Computed values

| Formula | Space group | Case | Functional | Remark | Relative energy (rutile phase = 0) [meV/atom] |
|---|---|---|---|---|---|
| beta-cristobalite SiO2 | #122 | - | r²SCAN+D4 | doubtful: it includes the strain energy of another functional's geometry | -87.03 |
| rutile SnO2 | P42/mnm | started as Pnnm | WC | - | 0.000 |